DFT results

With HSE06 with spin–orbit coupling, we obtain for electrons as charge carriers in tetragonal Ag₃S₄Sb [#121] a Seebeck coefficient S at T = 900 K and doping concentration 1e+18 cm⁻³ of -432 μV K⁻¹, a Seebeck coefficient S at T = 900 K and doping concentration 1e+19 cm⁻³ of -243 μV K⁻¹ and a Seebeck coefficient S at T = 900 K and doping concentration 1e+20 cm⁻³ of -105 μV K⁻¹.